{"formula": "TiTe2", "sg": "R-3m", "xc": "r²SCAN+rVV10", "plasma energy ħω_p [eV]": 2.66, "square root of the mean-square Fermi velocity [×10⁵ m/s]": 4.30, "bulk resistivity × electron mean free path [×10⁻¹⁶ Ω m²]": 32.8, "minimum unscreened plasma frequency [eV]": 0.82, "ħω_p (max) [eV]": 3.20, "product of resistivity and electron mean free path along the most favourable axis [×10⁻¹⁶ Ω m²]": 23.1}